| Crystal | Space group | System | Method | Remark | Result |
|---|---|---|---|---|---|
| tetragonal YScGe | P4/nmm | - | PBEsol | - | lowest optical phonon at the zone centre (negative if imaginary) 92.22 cm⁻¹; resistivity from phonons at 300 K (in the basal plane) 78.72 μΩ cm; resistivity from phonons at 300 K (along c) 87.01 μΩ cm; electron-phonon coupling constant λ 0.343; electrons' mean free path at 300 K 2.657 nm |
| trigonal Mg<sub>3</sub>Mn<sub>3</sub>Se<sub>4</sub>Te<sub>2</sub> | P3m1 | +3% biaxial strain in the (0001) plane, other dimensions held | r2SCAN | not the ground state | lowest optical phonon at the zone centre (negative if imaginary) 25.84 cm⁻¹ |